Simulation summary

Calculations on amorphous Si69Al31 oxynitride with 37% N with DFT (r2SCAN) (remark: a learned potential made the glass) yield a formation energy per atom of -2.203 eV per atom.
Calculations on Ni6AlAs (space group P4/mmm) with DFT (r2SCAN) yield a N_3d(E_F) of Ni in states/(eV·Ni atom) of 0.72, a N_3p(E_F) of Al in states/(eV·Al atom) of 0.050, a N_4s(E_F) of As in states/(eV·As atom) of 0.002 and a N_4p(E_F) of As in states/(eV·As atom) of 0.13.
With HSE06+D3(BJ), we obtain for Nb-site Ce (Ce_Nb) in 2H-NbS₂ (space group P6₃/mmc) (5.56% Ce-doped) (remark: doubtful: the cells may differ in a second way, such as a distortion that only some of them made, so their differences needn't come from the stated change) an electronic DOS in a window of about ±0.4 eV centered on the Fermi energy of 0.446 states/eV per atom.
With r²SCAN+rVV10, we obtain for Cs₂GeSiTe₄ (space group Fddd) a calculated E_g^dir (with SOC) of 0.98 eV.
Calculations on CoSbAsO6 (space group P-31c) with hybrid DFT (HSE06) yield a largest unsigned sphere-projected magnetic moment among cobalt sites of 2.69 μ_B.
With DFT (PBEsol), we obtain for AgCuAl₂Se₄ (space group I-4) a B_0 of 68 GPa.
With DFT (r2SCAN), we obtain for BaMnAl₄ (space group Pmma) a B_0 of 48 GPa.
Calculations on Y₃CoZn₂ (space group Pnma) with DFT (r2SCAN) yield a N_4d(E_F) of Y in states/(eV·Y atom) of 0.77, a N_3d(E_F) of Co in states/(eV·Co atom) of 0.27 and a N_3d(E_F) of Zn in states/(eV·Zn atom) of 0.015.